DFT results

DFT (PBEsol) predicts that famatinite As4Ga3In has a unit cell volume of 383.0 Å³ and a number of formula units Z of 2.

Stillinger-Weber (force field) predicts that Cd7S8Zn in P3m1, #156 has a unit cell volume of 385.8 Å³ and a number of formula units Z of 1.

HSE06 hybrid DFT gives Ba2Ir in P63mc, #186 a unit cell volume (6 atoms) of 268.5 Å³.

r2SCAN meta-GGA gives Ag7CrO12 in F-43m, #216 a unit cell volume (Z = 4) of 1005 Å³ and a volume per atom of 12.56 Å³.